At the SevenNet-l3i5 (machine-learned potential) level, NaRhCl6 [R-3] shows a unit cell volume (hexagonal axes, 24 atoms) of 640.9 Å³.
At the r²SCAN level, KTl3Ca4F12 [Pm] shows a volume of the conventional unit cell (Z = 1) of 343.0 Å³ and a volume per atom of 17.15 Å³.
At the r²SCAN level, hexagonal CsGdO2 [P6_3/mmc] shows a volume of the conventional unit cell of 152.7 Å³, a number of atoms in the cell of 8 and a volume per atom of 19.09 Å³.
According to PET-OMAD-S (machine-learned potential), tetragonal Sr2RhAg [P4/mmm] has a conventional cell volume of 99.98 Å³, a number of formula units Z of 1 and a volume per atom of 25.00 Å³.
At the PBEsol level, cubic TiGe [F-43m] shows a unit-cell volume of 195.4 Å³ and a number of formula units Z of 4.
At the MACE-MPA-0+D3(BJ) (machine-learned potential) level, rhombohedral PbSi5N8 [R-3m] shows a cell volume (hexagonal axes, Z = 3) of 395.8 Å³.
At the MACE-MPA-0 (machine-learned potential) level, tetragonal BaCaCd2O4 [P4/mmm] shows a volume of the conventional unit cell (8 atoms) of 132.4 Å³ and a volume per atom of 16.55 Å³.
At the r²SCAN+U level, monoclinic SnV2(PO4)3 [C2] shows a cell volume V (72 atoms) of 943.2 Å³.